Formula, Space group, Case, Method, Result
LiLa2RuO6, P21/c, -, r2SCAN shifted to the HSE06 gap, calculated E_onset − E_g 0.27 eV; threshold energy for direct absorption of 10 per micrometer 2.96 eV; α_direct at λ = 589 nm 0.00 per μm; η_max of an ideal 0.5 μm thick solar cell (direct transitions only) 6.8 %
Li3VSe2Te2, No. 35, with the lattice vectors of Li3NbSe2Te2, DFT (PBEsol), lowest optical-branch frequency at the BZ center (negative for an imaginary mode) 27.96 1/cm
Sr2InGaN, No. 11, -, r2SCAN+rVV10, occupation n_5s per In atom 1.4; centroid of the occupied In 5s PDOS (E_F = 0) -4.95 eV; occupation n_5p per In atom 2.6; centroid of the occupied In 5p PDOS (E_F = 0) -1.33 eV; occupation n_4s per Ga atom 1.1; centroid of the occupied Ga 4s PDOS (E_F = 0) -6.48 eV
NiGa2S4, No. 5, -, r2SCAN meta-GGA, Ni–S nearest-neighbor distance 2.27 angstrom; Ga–S nearest-neighbor distance 2.28 angstrom